| compound | space group | functional | result |
|---|---|---|---|
| Pd3CoCs2F12 | P-1 | HSE06 | calculated band gap 2.0 eV |
| Zn(IO3)2 | P21 | r2SCAN | C44 25.7 GPa; C55 26.5 GPa; C66 18.1 GPa; C15 0.6 GPa; C25 -0.8 GPa; C35 -1.5 GPa |